Calculated properties

film of scandium antimonide (100) [Fm-3m] on lead titanate (210) [P4mm] by r2SCAN+rVV10 -> shortest distance across 1.99 Å, interface dipole 0.73 eV
film of platinum manganese (001) [P4/mmm] on TiAlN2(001) [P4/mmm] [rock salt (100)] by r2SCAN+rVV10 -> shortest distance across 2.09 Å
film of tantalum phosphide (001) [I41md] on rhodium silicide (100) [P213] by r2SCAN+rVV10 -> shortest distance across 2.59 Å
film of osmium(0001) [P63/mmc] on boron subphosphide (10-11) [R-3m] by r2SCAN+rVV10 -> shortest distance across 2.24 Å, interface dipole -0.414 eV
P-6m2 WC(10-10) on R-3m CuCrO2(1-102) by r2SCAN+rVV10 -> shortest distance across 2.06 Å, interface dipole 0.48 eV
film of V2B3(010) [Cmcm] on RuGe(100) [P213] by r2SCAN+rVV10 -> shortest distance across 2.27 Å, interface dipole -0.70 eV
film of InGa3N4(010) [Cm] [wurtzite (11-20)] on Ga2AsP(001) [P-4m2] [zincblende (100)] by r2SCAN+rVV10 -> shortest distance across 1.90 Å
film of niobium(111) [Im-3m] on barium molybdate (001) [I41/a] by r2SCAN+rVV10 -> shortest distance across 1.93 Å, interface dipole 0.80 eV